Simulation summary

Formula  Symmetry  Functional  Remark  Result
CsNi16Al10Te2  P4/mmm  r2SCAN meta-GGA  -  magnetic moment per formula unit 0.00 μB
Ba<sub>4</sub>O<sub>10</sub>TiV<sub>2</sub>  I4/mmm, tetragonal  PBE+U  another spin order may be lower  magnetic moment per formula unit 2.01 μB
B<sub>2</sub>VW  I4<sub>1</sub>md, tetragonal  r2SCAN meta-GGA  -  total magnetic moment 0.00 μB/formula unit
Br<sub>2</sub>Ti  P-3m1, trigonal  r²SCAN+rVV10  -  net magnetic moment per f.u. 0.00 μB
antiperovskite NNd<sub>3</sub>Tl  -  GGA-PBE  4f moments left out  magnetic moment per formula unit 0.00 μB
BaC<sub>2</sub>CdO<sub>6</sub>  R-3, rhombohedral  r²SCANh  -  total magnetic moment 0.00 μB per formula unit
WCr  Cmmm  r2SCAN meta-GGA  -  total magnetic moment 0.00 μB/formula unit
Br<sub>2</sub>CTa<sub>2</sub>  R-3m, rhombohedral  r²SCAN+rVV10  -  magnetic moment 0.00 μB/formula unit
BaMn<sub>2</sub>O<sub>6</sub>Sr  P-6m2, hexagonal  rSCAN  not the ground state  magnetic moment per formula unit 6.0 μB
SrSiF<sub>6</sub>·2H<sub>2</sub>O  C2/m, monoclinic  r2SCAN meta-GGA  -  total spin moment 0.00 μB per formula unit
FeO  Pnma, orthorhombic  r²SCAN+rVV10  -  total magnetic moment 0.00 μB per formula unit
S<sub>4</sub>SiSr<sub>2</sub>  P2<sub>1</sub>, monoclinic  r²SCAN+rVV10  -  magnetic moment per formula unit 0.00 μB